{"formula": "Ti2NbNi", "sg": "Cmmm", "xc": "vdW-DF3-opt1", "volume of the conventional unit cell (8 atoms) [Å³]": 119.5}